Computed values

Q: What does LDA give for tetragonal Ag1 C2 Na1 [P4/mmm, no. 123]?
A: The conventional cell volume is 67.28 Å³ and the number of formula units Z is 1.

Q: What does r²SCAN+D3(BJ)-ATM+SOC give for tetragonal Pd1 Ta1 [P4/mmm, no. 123]?
A: The volume of the conventional unit cell (Z = 1) is 31.85 Å³.

Q: What does r2SCAN give for trigonal Ni1 Pt5 Sr3 [P-3m1, no. 164]?
A: The conventional cell volume is 347.2 Å³ and the number of atoms in the cell is 18.

Q: What does PBEsol give for monoclinic Hf1 O3 Zr1 [C2/m, no. 12]?
A: The unit cell volume (Z = 4) is 253.6 Å³ and the volume per atom is 12.68 Å³.

Q: What does r2SCAN give for Ca2NdTaO6 [Pc]?
A: The conventional cell volume (Z = 2) is 268.4 Å³.

Task: estimate the r2SCAN result for Cs2GaF5 [P4/mmm].
Answer: unit cell volume (Z = 1) 172.4 Å³ and volume per atom 21.55 Å³

Q: What does GFN1-xTB (tight binding) give for rock-salt AlP [Fm-3m]?
A: The unit cell volume is 138.9 Å³, the number of atoms in the cell is 8 and the volume per atom is 17.36 Å³.

Q: What does GFN1-xTB (tight binding) give for rhombohedral As2 Ga1 In4 P3 [R3m, no. 160]?
A: The conventional cell volume (hexagonal axes) is 778.5 Å³, the number of formula units Z is 3 and the volume per atom is 25.95 Å³.

Task: estimate the r2SCAN result for cubic Ag1 Mo3 [Pm-3m, no. 221].
Answer: conventional cell volume (4 atoms) 62.80 Å³

Task: estimate the r2SCAN result for tetragonal Rh5 Si1 Sn1 [P4/mmm, no. 123].
Answer: unit cell volume 104.1 Å³ and number of formula units Z 1

Task: estimate the SevenNet-0 (machine-learned potential) result for CoCuAgAl2 [Cmcm].
Answer: cell volume V (20 atoms) 287.5 Å³

Task: estimate the PBE result for monoclinic C1 Li2 O3 [C2/m, no. 12].
Answer: unit cell volume (Z = 4) 217.8 Å³ and volume per atom 9.075 Å³

Task: estimate the rVV10 result for MAX-phase V2GeC.
Answer: volume of the unit cell (Z = 2) 97.28 Å³ and volume per atom 12.16 Å³

Q: What does PBE+U give for MnZr3O4F6 [Fm-3m]?
A: The unit cell volume is 1281 Å³, the number of atoms in the cell is 112 and the volume per atom is 11.44 Å³.

Task: estimate the r2SCAN result for Ca2GaGe3 [Fmmm].
Answer: unit-cell volume 1099 Å³, number of atoms in the cell 48 and volume per atom 22.89 Å³

Task: estimate the PBEsol result for tetragonal Mg1 Sc2 Se4 [P-42m, no. 111].
Answer: cell volume (Z = 1) 198.1 Å³

Q: What does PET-MAD-S 1.6+D3(BJ) (machine-learned potential) give for monoclinic O4 Si1 Sn1 [P21/c, no. 14]?
A: The cell volume is 116.3 Å³ and the number of formula units Z is 2.

Task: estimate the SOGGA result for monoclinic As4 Ca3 In2 [C2/m, no. 12].
Answer: cell volume 439.5 Å³ and number of formula units Z 2

Task: estimate the PET-OMAD-S (machine-learned potential) result for cuprite (Cu2O).
Answer: volume of the unit cell (6 atoms) 75.40 Å³

Task: estimate the PET-OMAD-S (machine-learned potential) result for monoclinic Al2 Mg2 Zn1 [P2/m, no. 10] (remark: doubtful).
Answer: cell volume V 90.40 Å³ and number of formula units Z 1

Task: estimate the LDA result for MgCuZn2 [I-4m2].
Answer: conventional cell volume (Z = 2) 108.6 Å³

Task: estimate the vdW-DF-cx result for cubic Hf1 Ir1 Li1 Si1 [F-43m, no. 216].
Answer: unit-cell volume 233.3 Å³, number of formula units Z 4 and volume per atom 14.58 Å³

Q: What does HSE06 give for orthorhombic N3 Na1 Si2 [Cmc21, no. 36]?
A: The unit cell volume is 252.5 Å³, the number of formula units Z is 4 and the volume per atom is 10.52 Å³.

Task: estimate the r2SCAN result for tetragonal Ac6 Mn4 O7 P4 [P-4m2, no. 115].
Answer: cell volume V (21 atoms) 417.5 Å³ and volume per atom 19.88 Å³

Q: What does r²SCAN+rVV10 give for Ni2Rh2Ir [C2/m]?
A: The unit cell volume (10 atoms) is 124.8 Å³ and the volume per atom is 12.48 Å³.

Q: What does HSE06 give for rhombohedral Bi1 Na2 O6 Ta1 [R3, no. 146]?
A: The volume of the unit cell (hexagonal axes, 30 atoms) is 369.2 Å³.

Task: estimate the PET-OMAD-S (machine-learned potential) result for rhombohedral Ag1 C2 K1 N2 [R-3m, no. 166].
Answer: unit cell volume (hexagonal axes, 18 atoms) 424.1 Å³

Q: What does MEAM (force field) give for cubic Co1 Mn1 [Pm-3m, no. 221]?
A: The unit cell volume is 22.77 Å³ and the number of formula units Z is 1.

Task: estimate the PBEsol result for orthorhombic As1 Ga3 P2 [Imm2, no. 44].
Answer: unit cell volume (Z = 2) 250.7 Å³

Task: estimate the r²SCAN+rVV10 result for monoclinic Na2 S3 Zr1 [C2/m, no. 12].
Answer: volume of the unit cell 496.3 Å³ and number of formula units Z 4

Q: What does r2SCAN give for rhombohedral C5 Hf1 W4 [R-3m, no. 166]?
A: The cell volume V (hexagonal axes, Z = 3) is 324.9 Å³.

Task: estimate the r²SCAN+D3(BJ) result for monoclinic C2H3HgClN [P21/m, no. 11].
Answer: conventional cell volume (16 atoms) 221.1 Å³